Q: What does DFT-r2SCAN give for Ce2SbON [I-4m2, No. 119]?
A: The unit-cell volume is 201.0 Å³, the number of atoms in the cell is 10 and the volume per atom is 20.10 Å³.

Q: What does r2SCAN+D3(BJ) give for Si4GeSSe9 [Cm, No. 8]?
A: The unit-cell volume (30 atoms) is 644.6 Å³ and the volume per atom is 21.49 Å³.

Task: estimate the DFT-PBEsol result for SrCuMnTe3 [P21/m, No. 11].
Answer: unit cell volume (12 atoms) 312.4 Å³ and volume per atom 26.04 Å³

Q: What does DFT-r2SCAN give for Ni3Sb5Te [P2/m, No. 10]?
A: The cell volume V (Z = 2) is 385.6 Å³.

Q: What does DFT-r2SCAN give for Ba2ZnN2 [I4/mmm, No. 139]?
A: The cell volume V (Z = 2) is 225.1 Å³.

Task: estimate the DFT-PBEsol result for AlH3 [R-3c].
Answer: volume of the unit cell (hexagonal axes, 24 atoms) 191.4 Å³ and volume per atom 7.976 Å³

Q: What does MS2 give for SiSn [P-3m1]?
A: The unit cell volume (4 atoms) is 105.3 Å³.

Q: What does rev-vdW-DF2 give for α-titanous chloride [R-3, No. 148]?
A: The conventional cell volume (hexagonal axes) is 534.9 Å³, the number of atoms in the cell is 24 and the volume per atom is 22.29 Å³.

Q: What does DFT-r2SCAN give for Ti5MnCo6 [Immm, No. 71]?
A: The volume of the conventional unit cell is 314.2 Å³ and the number of formula units Z is 2.

Q: What does DFT-PBEsol give for InAlP2 [P-4m2, No. 115]?
A: The cell volume V (4 atoms) is 90.84 Å³.

Q: What does r2SCAN+rVV10 give for TaB2F8 [C2/m]?
A: The unit cell volume (Z = 2) is 292.4 Å³ and the volume per atom is 13.29 Å³.

Q: What does DFT-HSE06 give for RhSbSe [P213, No. 198]?
A: The volume of the unit cell is 236.0 Å³, the number of atoms in the cell is 12 and the volume per atom is 19.67 Å³.

Q: What does DFT-PBEsol give for WPd4 [I4/m, No. 87]?
A: The cell volume V (Z = 2) is 145.3 Å³.

Task: estimate the r2SCAN+rVV10 result for chromic anhydride [Amm2, No. 38].
Answer: volume of the conventional unit cell (Z = 2) 115.4 Å³

Task: estimate the r2SCAN+rVV10 result for C4H4N6O2 [P21/c, No. 14].
Answer: volume of the unit cell (Z = 2) 289.3 Å³

Task: estimate the SevenNet-0 (machine-learned potential) result for Mg3Hf2O7 [Cmc21, No. 36].
Answer: unit cell volume 553.9 Å³, number of formula units Z 4 and volume per atom 11.54 Å³